Calculated properties

ZnAl (R-3m) by r²SCAN → E above hull 24 meV per atom, cohesive energy per atom 2.51 eV/atom, density of states at the Fermi level 0.29 per eV per atom, bare Sommerfeld coefficient 1.36 mJ/(mol K²), density ρ 5.03 g/cm³
MgFe2AsO4 (C2/c) by r2SCAN+U → E above hull 409 meV per atom, density of states at the Fermi level 0.017 per eV per atom, bare Sommerfeld coefficient 0.32 mJ/(mol K²), density ρ 5.08 g/cm³